Simulation summary

trigonal HfSiC2 (P3m1) by PET-OMAD-S (machine-learned potential) => conventional cell volume 104.1 Å³, number of formula units Z 2, volume per atom 13.01 Å³
Sr4LaRh12 (I-4m2) by r2SCAN => unit cell volume (34 atoms) 661.6 Å³